Computed values

Compound & Space group & Theory & Remark & Highest-frequency Γ mode without LO–TO splitting [cm⁻¹] \\
\hline
Pb2SeBr2 & P-3m1 & r²SCAN+rVV10 & without LO-TO splitting & 143 \\
ZrPtSi & F-43m & PET-OMAD-S (machine-learned potential) & without LO-TO splitting & 269 \\